formula	space group	case	functional	remark	result
LiZrSe₂ (lithium zirconium selenide)	Fd3̄m, cubic	-	r2SCAN, for the best-conducting or the mean polarisation	-	lowest plasmon excitation energy (polarization-averaged or polarized along the best-conducting direction) 1.53 eV
Ca₅MgS₆ (calcium magnesium sulfide)	C2/m, monoclinic	-	DFT (r2SCAN)	-	K/μ 1.46; longitudinal sound velocity vL 6.83 km/s; transverse elastic wave velocity vt 4.09 km/s; average sound velocity 4.52 km/s; TD 479 K; minimum lattice thermal conductivity 1.1 W/(m K)
As₂Ga₂In₅P₅	R3m, rhombohedral	-	hybrid DFT (HSE06)	-	heat of formation -0.36 eV/atom
Ni4Rh4Ga	I4/mmm	-	DFT (r2SCAN)	-	CIELAB lightness L* 87; CIELAB a* (+ red, − green) 1; b* coordinate in CIELAB colour space 4; C* 4
Au5AlBi	P4/mmm	-	DFT (r2SCAN)	-	plasma frequency ωp 6.35 eV; vF,rms 9.75 ×10⁵ m/s; ρλ 12.4 ×10⁻¹⁶ Ω m²; minimum plasma frequency 5.79 eV; maximum Drude plasma frequency 6.61 eV; product of resistivity and electron mean free path along the most favourable axis 11.5 ×10⁻¹⁶ Ω m²
LaRhPd₂Ga₄ intermetallic	R3̄m, rhombohedral	-	DFT (r2SCAN)	-	bulk resistivity times mean free path along the axis where the product is largest 38.8 ×10⁻¹⁶ Ω m²
CaCu2S2	P-3m1	Mg on Cu's site, in the growth that favours it most	r2SCAN with HSE06 band edges	-	formation energy (EF = Eg/2) 1.56 eV
ZrGaSe	P4/nmm	-	DFT-LDA	-	heat of formation -1.05 eV/atom
WRuAl2	Ama2	-	DFT (PBEsol)	-	VRH shear modulus G 77.00 GPa; Young's modulus (Voigt–Reuss–Hill average) 204.3 GPa; Poisson's ratio νH in the Hill approximation 0.327; polycrystalline longitudinal sound velocity 5.537 km/s; vt (polycrystal) 2.811 km/s; Debye characteristic temperature from elastic data 385.2 K
RbCeBeSe₄ (rubidium cerium beryllium selenide)	P2₁/m, monoclinic	-	r2SCAN+rVV10	-	Ce magnetic moment 0.35 Bohr magnetons
Cu₂GaAlTe₄ (copper gallium aluminum telluride)	I4̄, tetragonal	F at the Te position	hybrid DFT (HSE06)	further charges may be stable	charge-state transition level (+/-) referenced to the VBM 0.69 eV; charge-state transition level (+/-) under the CBM 0.90 eV
Cu₂Au₃In intermetallic	Cmmm, orthorhombic	-	DFT (r2SCAN)	-	bulk resistivity times mean free path along the axis where the product is largest 9.62 ×10⁻¹⁶ Ω m²
Sr₂Sn₃O₈ (strontium tin oxide)	C2/m, monoclinic	conduction-band electrons	r2SCAN with spin–orbit coupling	-	Seebeck coefficient α for a doping density of 1e+18/cm³ at 600 K -456 uV/K; Seebeck coefficient α for a doping density of 1e+19/cm³ at 600 K -262 uV/K; Seebeck coefficient α for a doping density of 1e+20/cm³ at 600 K -99 uV/K
Ba₂Pt₄InSb₃ (barium platinum indium antimonide)	P4̄m2, tetragonal	-	DFT (r2SCAN)	-	bulk resistivity times mean free path along the axis where the product is largest 31.8 ×10⁻¹⁶ Ω m²
scandium triiodide	R3̄, rhombohedral	hole trapped by its own lattice distortion	r2SCAN+rVV10	-	EST 0.03 eV; energy level above the valence band maximum 0.62 eV; lattice deformation energy 0.59 eV
TiNb₂O₆ (titanium niobium oxide)	P4₂/mnm, tetragonal	-	r2SCAN+U+rVV10	-	net magnetization 0.22 μB/atom
LaFeSi₃ (lanthanum iron silicide)	I4mm, tetragonal	-4.5% [110] uniaxial strain	vdW-DF	-	density of states within about 0.2 eV of the Fermi energy 0.459 states/eV per atom
LiNSr₂Te	P4/mmm, tetragonal	-	DFT (r2SCAN)	-	convex hull distance ΔE_hull 40 meV per atom; cohesive energy Ec 3.62 eV/atom; ρ 4.51 g/cc; SOC-corrected formation energy -1.167 eV/atom
As₄CdMgSi₂	I4̄, tetragonal	Li at the Mg position, growth conditions giving the lowest defect formation energy	r2SCAN with HSE06 band edges	-	charge-state 0 formation energy (EF at the VB maximum) 1.06 eV; charge-state -1 formation energy (EF at the VB maximum) 1.09 eV
RhPtAl intermetallic	I4mm, tetragonal	-	DFT (r2SCAN)	-	bulk resistivity times mean free path along the axis where the product is largest 11.7 ×10⁻¹⁶ Ω m²
Rh₅PtAl₆ intermetallic	C2/m, monoclinic	Ge at the Al position (next to 6 Al, 2 Pt and 6 Rh), 1 out of 18	optB88-vdW	-	density of states within about 0.4 eV of the Fermi energy 0.323 states/eV per atom
TaNbFe intermetallic	I4mm, tetragonal	-	DFT (r2SCAN)	-	imaginary part of the dielectric constant due to interband transitions at 3 eV 21; imaginary part of the dielectric constant due to interband transitions at 5 eV 15
boron subarsenide (101̄1) (R3̄m) on a magnesium oxide (100) (Fm3̄m) substrate	-	-	r2SCAN+rVV10	-	work of separation 0.42 J/m²; d_min (film–substrate) 2.77 Å; interface dipole (ID) 0.14 eV
Fe₂Co₃ intermetallic	R3̄m, rhombohedral	(101̄1) facet, 4.2 Å slab	PBEsol+DMFT	not the ground state	long-time d-shell moment in the paramagnet (maximum over sites) 2.420 Bohr magnetons; largest unscreened (instantaneous) d-shell local moment 2.695 Bohr magnetons